Calculated properties

Formula	Symmetry	Theory	Computed band gap in the presence of spin-orbit coupling [eV]
Pt2HfGe	Cmcm	DFT-r2SCAN	0.00
Ba3PtIn2	C2/c	DFT-r2SCAN	0.00
HfMnPt2	P4/mmm	DFT-r2SCAN	0.00
Eu3BiV4O16	C222	DFT-r2SCAN	0.47